Calculated properties

compound  symmetry  case  method  remark  surface energy γ [J m-2]
PbPtPdMg  Cmcm, No. 63  (010) face  PBEsol  -  0.63
Cu₈Cr  I4/mmm, No. 139  (110) face, 10.8 Å thick layer  PET-OMat-S (machine-learned potential)  -  1.52
In₉Ag₄Y₁₁  Cmmm, No. 65  (021) face  r2SCAN  -  1.16
AgScHfO4  Pmc21  (011) surface  r2SCAN  may be polar  1.06